DFT results

Crystal, Space group, Functional, Result
IrAlO4, Cmmm, r2SCAN, conventional cell volume (12 atoms) 117.9 Å³
karrooite (magnesium dititanate), "Cmcm, No. 63", r2SCAN+U, conventional cell volume (32 atoms) 364.5 Å³
K2Fe3O2F7, C2, r2SCAN+U, conventional cell volume 372.1 Å³; number of formula units Z 2
PtTi3Si4, Amm2, PBEsol, conventional cell volume 228.1 Å³; number of formula units Z 2